## SrGa$_{2}$H$_{2}$ (P$\bar{3}$m1, no. 164)
PET-OMat-S (machine-learned potential) results
unit cell volume (5 atoms): 79.23 Å³

## PbMg$_{3}$SeTe$_{3}$ (Pmm2, no. 25)
DFT (PBEsol) results
remark: doubtful: two programs disagree under PBEsol
unit cell volume (Z = 1): 276.0 Å³